Calculations on Ca5ZnO6 (#12) with r²SCAN+U ΔSCF, scaled to measurement yield a predicted lowest Ce³⁺ 4f → 5d excitation energy of 2.47 eV.
With DFT (r2SCAN), we obtain for FeNiP (#189) a max. atomic-sphere spin moment ms of 2.63 μ_B.
With r²SCAN+rVV10, we obtain for PtGe2(101)/HfSiO4(100) a smallest cross-interface atomic separation of 1.96 Å and a dipole-induced potential shift at the interface of -0.0107 eV.
With DFT (PBEsol), we obtain for GdSc5TeO12 (#1) (remark: doubtful) a harmonic mean of the directional hole effective masses of 4.444 m_e.
With r²SCAN+rVV10, we obtain for manganese monotelluride (100) (#216) a surface energy σ of 0.51 J/m^2.
Calculations on V12GaGe3 (#47) with DFT (r2SCAN) yield a μ_0M_s of 0.19 T and a spin polarization ratio at the Fermi level of -35 %.
Calculations on In5Al2P4As3 (R3m) (+1.6% biaxial strain in the (0001) plane) with DFT (r2SCAN) yield a frequency of the lowest Γ-point optical mode (negative values denote imaginary frequencies) of 30.88 cm^-1.
With DFT (r2SCAN), we obtain for Ca3Ag4Si3 (#8) an E_form of -0.38 eV/atom.
Calculations on Ba2LaTaO6 (#148) (ε_biax = -1.2% in the (10-10) plane) with DFT (r2SCAN) yield a frequency of the lowest Γ-point optical mode (negative values denote imaginary frequencies) of 58.20 cm^-1.
With hybrid DFT (HSE06), we obtain for PdCrTaO6 (P42nm) a largest magnitude of the magnetisation integrated over one Cr-centred atomic sphere of 2.41 μ_B.
With hybrid DFT (HSE06), we obtain for CsCeCuS3 (#63) a calculated energy band gap of 1.81 eV.
Calculations on p-type transport in Na2LiAlF6 (#14) with HSE06 with spin–orbit coupling (remark: The holes are so heavy that they may hop rather than move in bands, which the calculation assumes) yield a 300 K Seebeck coefficient when doped to 1e+18 carriers per cubic centimeter of 864 uV/K, a 300 K Seebeck coefficient when doped to 1e+19 carriers per cubic centimeter of 665 uV/K, a 300 K Seebeck coefficient when doped to 1e+20 carriers per cubic centimeter of 467 uV/K and a 300 K Seebeck coefficient when doped to 1e+21 carriers per cubic centimeter of 268 uV/K.
Calculations on CuAlSe2(101) grown on ZnSiAs2(101), lattice match 2 with r²SCAN+rVV10 (remark: this method missed its lab check) yield an Ev(CuAlSe2) - Ev(ZnSiAs2) of -0.55 eV and an Ec(CuAlSe2) - Ec(ZnSiAs2) of -0.35 eV.
Calculations on Ta5VRhNi (#1) (P1 site ordering, fraction of unlike pairs = 50%) with hybrid DFT (HSE06) (remark: doubtful: it includes the strain energy of another functional's geometry) yield an E − E(Pmm2 ordering) of 2.485 meV/atom.
With r²SCAN+rVV10, we obtain for YAl3S6 (Pa-3) an E_form of -1.50 eV/atom.
With hybrid DFT (HSE06), we obtain for cubic aluminum monophosphide a cell volume per atom of 20.6 Å³ per atom.
Calculations on Ag4Au3 (#12) with DFT (r2SCAN) yield a smallest silver–silver separation d_min of 2.72 Å, a shortest Ag–Au bond length of 2.77 Å and a smallest gold–gold separation d_min of 2.79 Å.
With r²SCAN+U+rVV10, we obtain for RbSrCrCl6 (P-31c) a μ_0M_s of 0.13 T.
Calculations on Sr5AgZn4 (#123) with DFT (r2SCAN) yield an E_form of -0.17 eV/atom.
With DFT (r2SCAN), we obtain for Ca4Au2N (#139) a density of states at the Fermi level with spin-orbit coupling of 0.33 per eV per atom.
Calculations on BaRu2O6 (#55) with DFT (r2SCAN) yield a max. atomic-sphere spin moment ms of 1.22 μ_B and a stabilization energy of the best altermagnetic state over the best competing magnetic state of -238 meV per magnetic atom.
Calculations on Rb2MnTeO6 (#163) with r²SCAN+U yield an in-plane (ab) electron effective mass of 9.3 m_e and an electron effective mass along [001] of 26 m_e.
Calculations on BaAuInO4 (#15) with DFT (r2SCAN) yield a ρ_calc of 7.57 g/cm^3, an energy relative to competing phases of 86 meV/atom and a cohesive energy Ec of 4.35 eV/atom.
Calculations on CdBeO2 (#122) with DFT (r2SCAN) (remark: signs depend on the cell's orientation) yield an e14 of 0.63 C/m2 and an e36 of 1.39 C/m2.
With hybrid DFT (HSE06), we obtain for YCuS2 (#156) a calculated direct band gap of 3.04 eV and a calculated band gap with SOC of 2.33 eV.
With DFT (r2SCAN), we obtain for Mg2Pd9Pt (#123) a bulk elastic modulus of 163 GPa.
Calculations on Y3MgAgAu2Ga2 (Amm2) with DFT (r2SCAN) yield an ε2^inter(0.5 eV) of 35, an ε2^inter(0.75 eV) of 30, an ε2^inter(1 eV) of 36, an ε2^inter(1.25 eV) of 35, an ε2^inter(1.5 eV) of 28 and an ε2^inter(2 eV) of 18.
With r²SCAN with spin–orbit coupling, we obtain for CsRbCdSn (#11) a valence-band spin-splitting energy of 0.00 meV, a spin-splitting parameter α of the valence band of 0.00 eV Å, a conduction-band spin splitting of 0.00 meV and a conduction-band spin-splitting constant α of 0.00 eV Å.
Calculations on Si on Ga's site in K6Na3GaSb4 (P63/mmc) (in the growth that favours it most) with r²SCAN+rVV10 with HSE06 band edges yield a defect formation energy E^f for a mid-gap Fermi level of 0.11 eV.
Calculations on CoTi2O2(PO4)2 (#14) with r²SCAN+U and HSE06 yield a wavenumber ν̃ of the most intense IR line of 654 cm^-1, an absolute infrared intensity of the most intense band of 3652 km/mol, a ΣI_IR of 20228 km/mol and an ωLO,max of 1227 cm^-1.
Calculations on Lu3Cu4Ge4 (#71) with DFT (r2SCAN) yield a bulk elastic modulus of 113 GPa.
With r²SCAN+rVV10, we obtain for KBe2PuCl8 (#148) an electron DOS effective mass of 12 m_e, a conduction band effective density of states Nc at room temperature of 1e+21 per cm³, an energy separation to the next conduction band of the same spin of 0.00 eV, a separation between the spin-up and spin-down conduction band minima of 1.65 eV, a hole density-of-states effective mass of 16 m_e and a valence-band effective DOS at room temperature of 1.6e+21 per cm³.